First-principles data

1. SiB4CP4 [R3m]: hybrid DFT (HSE06) computed electronic band gap 1.5 eV
2. RhCrCl6 [C2]: r²SCAN+U+rVV10 Cr 3d orbital occupancy per atom 4.5, occupied Cr 3d band center relative to the valence band maximum -2.72 eV, Rh 4d orbital occupancy per atom 7.6, occupied Rh 4d band center relative to the valence band maximum -2.17 eV, Cl 3p orbital occupancy per atom 5.3, occupied Cl 3p band center relative to the valence band maximum -2.93 eV
3. Ag4NaBr5 [I4/mmm], (001) plane strained biaxially by +1.6%, remaining dimensions unchanged: DFT (PBEsol) min. optical phonon freq. at Γ (imag. as negative) 19.76 1/cm
4. PtPdMg [Pm]: DFT (r2SCAN) mean net atomic charge of Mg from Bader analysis 1.61 e, mean net atomic charge of Pd from Bader analysis -0.69 e, mean net atomic charge of Pt from Bader analysis -0.92 e